r2SCAN+rVV10 with HSE06 band edges run on monoclinic AlICl6 [P21], missing Cl atom (VCl), 2a position, fractional coordinates 0.2, 0.04, 0.32, equilibrated with the crystal's decomposition phases finished: formation energy (charge +1, Fermi level at VBM) = 0.08 eV, formation energy (charge 0, Fermi level at VBM) = 1.33 eV, formation energy (charge -1, Fermi level at VBM) = 2.59 eV
DFT-PBEsol run on trigonal Ti6N [P-31m] finished: bulk modulus B = 140 GPa
r2SCAN+rVV10 shifted to the HSE06 gap run on monoclinic Gd4Se3S4 [C2/m] finished: computed onset energy in excess of the band gap E_g = 0.30 eV, energy at which direct absorption first reaches 10 per micrometre = 3.27 eV, direct optical absorption coefficient α at λ = 589 nm = 0.00 per μm, ideal solar cell efficiency η (thickness L = 0.5 μm, direct absorption) = 5.0 %
DFT (r2SCAN) run on Zr2FeCoIr2Al2 [P-4m2] finished: net magnetization = 0.00 μB/atom
r2SCAN+rVV10 run on ZrS2 [P63/mmc] finished: mean Zr Bader volume = 12.3 Å³, mean S Bader volume = 30.9 Å³
DFT (r2SCAN) run on cubic Ag4InBi [F-43m] finished: CIELAB lightness L* = 84, CIELAB a* (+ red, − green) = -2, b* value = -4, CIELAB chroma C* = 4
DFT (r2SCAN) run on orthorhombic NiCu [Pmmn] finished: optical dielectric constant (real part, 633 nm) = -10, ε_2 at 633 nm = 19
r2SCAN+rVV10 shifted to the HSE06 gap run on MnH3C7O3 [P-1] finished: n_∞ = 1.91, electronic part of the relative permittivity (ε_el) = 3.64, refractive index n (λ = 589 nm) = 1.97, birefringence Δn at long wavelengths = 0.147, optical anisotropy Δn (589 nm) = 0.194, V_d = 19
PET-MAD, by classical dynamics run on rhombohedral ordered Hf0.5Ti0.5N [R-3m], temperature: 1600 finished: mean CLTE, 300 K to 1600 K (MD, universal potential) = 9.3 ppm/°C
r2SCAN with HSE06 band edges run on KNaNdTaO5 [P4/nmm], Na vacancy, in the growth that favours it most finished: midgap formation energy = 0.63 eV
r2SCAN+rVV10 run on AlSiTe [R-3m] finished: shear modulus G = 23 GPa, modulus of elasticity = 55 GPa
DFT (r2SCAN) run on tetragonal Ac3V2N6 [I4/mmm] finished: optical dielectric constant (real part, 633 nm) = 9.6, ε_2 at 633 nm = 7.9
DFT (r2SCAN) run on orthorhombic CrIrO4 [Cmmm] finished: shear modulus G = 115 GPa, modulus of elasticity = 299 GPa
DFT (r2SCAN) run on Ba2In3Al4Sn [P-4m2] finished: Drude plasma energy ħΩ_p = 4.52 eV, Fermi velocity v_F (rms) = 9.22 ×10⁵ m/s, product of resistivity and mean free path = 24.1 ×10⁻¹⁶ Ω m², smallest intraband plasma frequency = 1.81 eV, maximum plasma energy ħω_p = 5.38 eV, figure of merit ρλ along the optimal transport axis = 17.2 ×10⁻¹⁶ Ω m²
r2SCAN+DMFT at 600 K with no U on the anions and a fixed double counting run on cubic CuMn3Te4 [P-43m], double counting: fixed, bands: r2scan, kelvin: 600, wavelength: 5000 finished: energy gap of the paramagnetic phase in the DMFT optical-response calculation = 0.0 eV, R(5000 nm) from DMFT = 71 %, α(5000 nm) from DMFT = 14.4 per μm, DMFT optical conductivity integrated up to 0.5 eV, normalized to the band-structure value = 48 %, solar absorptance α_s of a planar surface (DMFT) = 66 %, visible light transmittance of a 10 nm metal film (DMFT) = 50 %
DFT (r2SCAN) run on orthorhombic CaRh2Al3 [Cmcm] finished: stiffness coefficient c11 = 104 GPa, stiffness coefficient c12 = 80.3 GPa, stiffness coefficient c13 = 46.6 GPa, stiffness coefficient c22 = 169 GPa, stiffness coefficient c23 = 77.2 GPa, stiffness coefficient c33 = 257 GPa
DFT (r2SCAN) run on orthorhombic Ta5Nb2W [Pbam] finished: free-carrier plasma energy without interband screening = 3.84 eV, smallest principal Drude plasma energy ħω_p = 3.66 eV, lowest plasmon energy = 21.90 eV, localised surface plasmon Q factor (−ε_1/ε_2) for 633 nm light = 0.27, solar absorptivity of the opaque material = 35 %, light transmittance τ_v of a 10 nm layer = 20 %
r2SCAN+rVV10 run on rhombohedral K3Er3NpS8 [R-3m] finished: m_e* = 4.30 m0
DFT (r2SCAN) run on TiCu3Zn9 [C2/m] finished: E_f = -0.12 eV/atom
DFT (r2SCAN) run on tetragonal LaMg2Ge2 [I4/mmm] finished: ⟨ε_2^inter⟩ (800–2500 nm) = 18
DFT (r2SCAN) run on orthorhombic Sr2Au4In3 [Cmce] finished: hyperbolic window width = 0.00 eV, ⟨ε_2^inter⟩ (800–2500 nm) = 62
hybrid DFT (HSE06) run on orthorhombic platinum digermanide(110) surface [Pnnm], 4.2 Å thick film (remark: doubtful: it includes the strain energy of another functional's geometry) finished: surface energy = 1.02 J m-2
optB88-vdW run on Nb3Se2 [I4/mmm], sheet, 2 layers finished: energy of cleavage = 0.46 J m-2
r2SCAN with HSE06 band edges run on monoclinic ordered CuInSe0.5S1.5 [C2], H interstitial defect (H_{i}), growth conditions giving the lowest defect formation energy (remark: further charges may be stable) finished: formation energy (charge +1, Fermi level at VBM) = 0.84 eV, formation energy (charge -1, Fermi level at VBM) = 2.97 eV
r2SCAN + spin-orbit coupling run on BiAsTeSe2 [R3m] (remark: The undoped crystal's own electrons and holes change the coefficient by 10 μV/K or more up to 10¹⁸ per cm³ at 300 K, up to 10¹⁹ at 600 K and up to 10²⁰ at 900 K, and the second set's often at heavier doping and lower temperature too. Those values, of which some even have their sign reversed, hang on the gap, and on giving electrons and holes the same relaxation time. r2SCAN usually makes a gap too narrow. HSE06 gives these bands a gap of 0.24 eV) finished: S_undoped(300 K) = -114 μV/K, S_undoped(600 K) = -52 μV/K, S_undoped(900 K) = -35 μV/K
HSE06 + spin-orbit coupling run on monoclinic ZnSnSbAs [Cc], holes finished: Seebeck coefficient S at T = 900 K and doping concentration 1e+18 cm⁻³ = 116 μV/K, Seebeck coefficient S at T = 900 K and doping concentration 1e+19 cm⁻³ = 338 μV/K, Seebeck coefficient S at T = 900 K and doping concentration 1e+20 cm⁻³ = 187 μV/K, Seebeck coefficient S at T = 900 K and doping concentration 1e+21 cm⁻³ = 80 μV/K
DFT (r2SCAN) run on Ba4Pd3O9 [P1] finished: energy above the convex hull = 0.0 meV atom⁻¹, cohesive energy E_c = 4.77 eV/atom, density ρ = 6.73 g/cm³
DFT (r2SCAN) run on monoclinic ordered Sr1.5Ca0.5H3F [Pm] finished: net magnetization = 0.00 μB/atom
DFT (r2SCAN) run on tetragonal Y3ZrZn4(201) surface [P4/mmm], terminated by Y over Y, Zr and Y and, on the other side, terminated by Zn over Zn, Zn and Zn finished: surface energy averaged over both terminations = 1.50 J m-2, azimuthally averaged mean surface stress (tensile > 0) = 0.9 N/m
DFT (r2SCAN) run on pyrochlore yttrium pyrogermanate [Fd-3m], T = 300 K finished: 50% thermal conductivity accumulation frequency = 72 cm⁻¹, 90% thermal conductivity accumulation frequency = 241 cm⁻¹
DFT (r2SCAN) run on trigonal Ba2PtSn6 [P-3m1] finished: Fermi-level DOS including spin-orbit effects = 0.39 per eV per atom
DFT (r2SCAN) run on monoclinic Y8MgC4 [C2/m] finished: stiffness coefficient c11 = 138 GPa, stiffness coefficient c12 = 35.0 GPa, stiffness coefficient c13 = 22.4 GPa, stiffness coefficient c22 = 141 GPa, stiffness coefficient c23 = 44.3 GPa, stiffness coefficient c33 = 124 GPa